Simulation summary

* Ge5Si (space group P-3m1): GFN1-xTB (tight binding) unit cell volume (12 atoms) 287.1 Å³
* ScZr (space group Pmmn): DFT (r2SCAN) unit cell volume 95.88 Å³, number of formula units Z 2
* Ti4Ru4C3N (space group I4mm): HISS cell volume (24 atoms) 264.7 Å³
* zinc-blende AlP: GFN1-xTB (tight binding) unit cell volume 172.0 Å³, number of formula units Z 4